formula; symmetry; case; theory; remark; result
MnPtNiGa; F-43m, cubic; under an applied pressure of 4 GPa; r2SCAN; -; "near-Fermi-level density of states (DOS, window half-width ≈ 0.2 eV) 0.585 states/eV per atom; average electron speed at the Fermi level 5.140 10⁵ m/s; spin polarisation near the Fermi level -41.59 %; largest on-site spin moment 3.825 μ_B"
Li2BeBr4; I-42m, tetragonal; -; r2SCAN+rVV10; -; "occupation n_4p per Br atom 5.5; band center ε_4p − E_VBM of occupied Br states -1.30 eV"
Rb6MgS4; P63mc; -; r2SCAN+rVV10; -; "average frequency weighted by the Rb partial VDOS 76 cm-1; average frequency weighted by the Mg partial VDOS 254 cm-1; average frequency weighted by the S partial VDOS 175 cm-1"
Zn5SeS4; I-4m2, tetragonal; point defect S_Se, in the growth limit that most favours this defect; r2SCAN with HSE06 band edges; -; E_f(q = 0, E_F = E_VBM) -0.07 eV
Zr3Ti2Ag; P4/mmm, tetragonal; (110) surface plane, film 6.5 angstroms in thickness; HSE06; doubtful: it includes the strain energy of another functional's geometry; surface energy per unit area 1.66 J m⁻²
russellite Bi2WO6; -; -; r2SCAN; -; "maximum phonon wavenumber 985 cm-1; average phonon frequency 325 cm-1; Debye temp. (from avg. phonon frequency) 623 K; largest phonon band gap 9 cm-1; zero-point energy 60.4 meV/atom; specific heat capacity at constant volume c_V (T = 298 K) 0.254 J g⁻¹ K⁻¹"
Gd6CoCl10; P-1, triclinic; -; r2SCAN+rVV10; -; "mean net atomic charge of Gd from Bader analysis 1.68 e; mean net atomic charge of Co from Bader analysis -2.37 e; mean net atomic charge of Cl from Bader analysis -0.77 e"
Zr3C2O; C2/m; -; HSE06; -; near-Fermi-level density of states (DOS, window half-width ≈ 0.4 eV) 0.224 states/eV per atom